Simulation summary

Crystal, Symmetry, Functional, Bulk modulus B [GPa]
CdSn3O7, P-1, r2SCAN, 171
Ba5Mg4In, P4/mmm, r2SCAN, 18
TiRuSi, P-62m, r2SCAN, 214
CaLu3AlSiO9, P21/c, r2SCAN, 141
ScReSi, Pnma, r2SCAN, 182
luzonite-type In3GaAs4, P-43m, r2SCAN+rVV10, 63
AgCuIn2Te4, I-42m, PET-OMat-S (machine-learned potential), 40
Zr3TiO, Pm-3m, r2SCAN, 138